First-principles data

In5LiS4Se4 (space group P-42m) by r2SCAN meta-GGA → unit-cell volume (Z = 1) 376.7 Å³